crystal, space group, functional, states at Fermi level with spin-orbit coupling [per eV per atom]
intermetallic YNi2Sn2, No. 12, r²SCAN, 0.65
PuRhH4 (plutonium rhodium hydride), No. 63, r²SCAN, 0.33
Sr2InPbP, P21/m, r2SCAN+rVV10, 0.04
Sr2Au3Al4Si, P-4m2, r²SCAN, 0.42
intermetallic Sr2Cu5Au12, No. 166, r²SCAN, 0.29
InZr4C2Sb, No. 187, r²SCAN, 0.35
Y4GeTe2Se, P2/m, r2SCAN+rVV10, 0.35
intermetallic HfTi5In6, No. 71, r²SCAN, 0.43